Simulation summary

Pd5Ag in C2/m, no. 12 | r²SCAN | unit cell volume (Z = 2): 183.4 Å³
CuAlS2 in P4_2/m, no. 84 | PET-OMat-S (machine-learned potential) | cell volume (8 atoms): 197.9 Å³ | volume per atom: 24.74 Å³
ZrMnFeP2 in F222, no. 22 | TM | unit-cell volume: 254.5 Å³ | number of atoms in the cell: 20
TaW2Ge3Si3 in I4mm | GGA-PBEsol | cell volume V (18 atoms): 259.6 Å³
cubic CsCdCl3 in Pm-3m | PET-OMat-S (machine-learned potential) | unit cell volume: 151.5 Å³ | number of formula units Z: 1
Cu2HgSiTe4 in Ama2, no. 40 | LDA | unit-cell volume (Z = 4): 867.4 Å³
MnSnSe2Cl in C2/m | r2SCAN+rVV10 | volume of the unit cell (20 atoms): 471.2 Å³
Au2O3 in Fdd2 | GGA-PBEsol | unit cell volume (Z = 8): 526.8 Å³
ScUF6 in Fm-3m, no. 225 | r2SCAN+U | unit cell volume (Z = 4): 658.6 Å³
Cd2ZnCl6 in C2/m | PBE+D3(BJ) | unit cell volume (Z = 2): 429.3 Å³
TeO3 in Pnma | r²SCAN | unit cell volume (16 atoms): 188.8 Å³ | volume per atom: 11.80 Å³
Y3LuSi4 in Cm, no. 8 | PET-OMat-S (machine-learned potential) | conventional cell volume (Z = 4): 683.5 Å³ | volume per atom: 21.36 Å³
Cu3Au-type Pt3Ti | r²SCAN | unit cell volume (4 atoms): 60.28 Å³
Zr4Pt2C3 in P-3m1, no. 164 | r²SCAN | unit-cell volume (9 atoms): 134.8 Å³
Cu2ClBr in P3m1, no. 156 | LDA | volume of the conventional unit cell: 76.85 Å³ | number of formula units Z: 1
Fe2CrSi in Fm-3m | r²SCAN | unit cell volume (16 atoms): 171.5 Å³